| formula | space group | theory | result |
|---|---|---|---|
| FrCl4F | C2/m | r2SCAN+rVV10 | unit cell volume (Z = 2) 397.6 Å³ |
| Nb3HfCN3 | I4mm | MACE-MPA-0 (machine-learned potential) | unit cell volume (16 atoms) 180.8 Å³ |